Calculated properties

Crystal; Symmetry; Method; Remark; Magnetic moment [μB per formula unit]
Rb2AgIn7; P4mm, tetragonal; DFT-r2SCAN; -; 0.00
CrRh2Ir; P4/mmm, tetragonal; DFT-r2SCAN; -; 0.00
Nb2As4O11; P-1, triclinic; DFT-r2SCAN; -; 0.00
SrCr9P5; P63/mmc; DFT-PBE; another spin order may be lower; 0.82